{"compound": "monoclinic RbSiH", "space_group": "No. 11", "method": "r²SCAN+rVV10", "hole effective mass at 21° from the normal to the bc plane [m_0]": 0.69, "hole effective mass m_h* at 8° to the [101̄] axis [m_0]": 1.9, "b-axis hole effective mass [m_0]": 2.6}
{"compound": "rhombohedral PdK₆As₂", "space_group": "No. 166", "method": "r²SCAN+rVV10", "m_h* (ab plane) [m_0]": 2.4, "c-axis hole effective mass [m_0]": 5.0}
{"compound": "orthorhombic NpUMn₂O₈", "space_group": "No. 65", "method": "r²SCAN+U", "b-axis hole effective mass [m_0]": 0.51, "c-axis hole effective mass [m_0]": 1.1, "m*_h,a [m_0]": 1.8}
{"compound": "tetragonal MgRbH₂F", "space_group": "No. 123", "method": "r2SCAN meta-GGA", "m_h* (ab plane) [m_0]": 0.56, "c-axis hole effective mass [m_0]": 1.9}
{"compound": "rhombohedral Zr₃HfSe₈", "space_group": "No. 166", "method": "r²SCAN+rVV10", "m_h* (ab plane) [m_0]": 0.29, "c-axis hole effective mass [m_0]": 1.4}
{"compound": "monoclinic NiLi₅Si₂O₈", "space_group": "No. 5", "method": "r²SCAN+U", "b-axis hole effective mass [m_0]": 4.9, "hole effective mass m_h* at 11° to the [101̄] axis [m_0]": 6.7, "hole effective mass m_h* at 2° to the [101] axis [m_0]": 33}
{"compound": "monoclinic UTl₂Br₂Cl₄", "space_group": "No. 12", "method": "r²SCAN+U", "hole effective mass at 12 degrees from the direction perpendicular to the ab plane [m_0]": 5.8, "effective hole mass along a direction 12° from the a axis [m_0]": 8.1, "b-axis hole effective mass [m_0]": 16}
{"compound": "triclinic K₃Nd(C₂O₄)₃·3H₂O", "space_group": "No. 2", "method": "r²SCAN+rVV10", "hole effective mass m_h* at 5° to the [011̄] axis [m_0]": 16, "hole effective mass at 23° from the normal to the bc plane [m_0]": 36}
{"compound": "monoclinic CeLaN₂I", "space_group": "No. 11", "method": "r²SCAN+rVV10", "b-axis hole effective mass [m_0]": 0.86, "c-axis hole effective mass [m_0]": 2.6}
{"compound": "MgHg(SeO4)2", "space_group": "C2/m", "method": "r2SCAN meta-GGA", "c-axis hole effective mass [m_0]": 2.5, "b-axis hole effective mass [m_0]": 2.6, "effective mass of holes normal to the (100) plane [m_0]": 6.0}
{"compound": "triclinic TaTe₂Br₆", "space_group": "No. 2", "method": "r²SCAN+rVV10", "hole effective mass m_h* at 21° to the [110] axis [m_0]": 1.6, "hole effective mass at 14 degrees from the direction perpendicular to the ab plane [m_0]": 2.3, "hole effective mass m_h* at 22° to the [11̄0] axis [m_0]": 5.4}
{"compound": "monoclinic C₁₀H₈AgClN₂", "space_group": "No. 15", "method": "r²SCAN+rVV10", "c-axis hole effective mass [m_0]": 0.78, "effective mass of holes normal to the (100) plane [m_0]": 19}
{"compound": "trigonal Al₂Mg₂Te₅", "space_group": "No. 164", "method": "r²SCAN+rVV10", "m_h* (ab plane) [m_0]": 0.92}
{"compound": "orthorhombic AgTeO₄", "space_group": "No. 66", "method": "r2SCAN meta-GGA", "m*_h,a [m_0]": 1.8, "c-axis hole effective mass [m_0]": 2.2, "b-axis hole effective mass [m_0]": 3.8}
{"compound": "Mg2Mn3O8", "space_group": "P63mc", "method": "r²SCAN+U", "m_h* (ab plane) [m_0]": 5.2, "c-axis hole effective mass [m_0]": 5.0}
{"compound": "monoclinic BiSb₃Te₃S₃", "space_group": "No. 8", "method": "r²SCAN+rVV10", "b-axis hole effective mass [m_0]": 0.20, "hole effective mass m_h* at 22° to the [101] axis [m_0]": 0.21, "hole effective mass m_h* at 30° to the [101̄] axis [m_0]": 0.37}
{"compound": "tetragonal WCuRa₂O₆", "space_group": "No. 139", "method": "r2SCAN meta-GGA", "m_h* (ab plane) [m_0]": 2.5, "c-axis hole effective mass [m_0]": 2.9}
{"compound": "BaCu2Se2", "space_group": "P-3m1", "method": "r2SCAN meta-GGA", "m_h* (ab plane) [m_0]": 0.49, "c-axis hole effective mass [m_0]": 1.2}
{"compound": "monoclinic TaPbCsO₄", "space_group": "No. 11", "method": "r²SCAN+rVV10", "effective hole mass along a direction 4° from the a axis [m_0]": 0.76, "b-axis hole effective mass [m_0]": 3.6, "hole effective mass at 4 degrees from the direction perpendicular to the ab plane [m_0]": 10}
{"compound": "orthorhombic manganese titanate", "space_group": "No. 63", "method": "r²SCAN+U", "c-axis hole effective mass [m_0]": 0.87, "m*_h,a [m_0]": 1.2}
{"compound": "rhombohedral TcNd₆O₁₂", "space_group": "No. 148", "method": "r2SCAN meta-GGA", "m_h* (ab plane) [m_0]": 36, "c-axis hole effective mass [m_0]": 4.2}
{"compound": "orthorhombic PdLiGeO₄", "space_group": "No. 74", "method": "r2SCAN meta-GGA", "b-axis hole effective mass [m_0]": 3.7, "m*_h,a [m_0]": 4.6, "c-axis hole effective mass [m_0]": 9.9}
{"compound": "NaBr·H2O", "space_group": "Pmma", "method": "r²SCAN+rVV10", "m*_h,a [m_0]": 1.6, "c-axis hole effective mass [m_0]": 2.7, "b-axis hole effective mass [m_0]": 15}
{"compound": "monoclinic NiCu₂Tl₂F₆", "space_group": "No. 12", "method": "r²SCAN+U", "b-axis hole effective mass [m_0]": 28, "hole effective mass at 15 degrees from the direction perpendicular to the ab plane [m_0]": 30}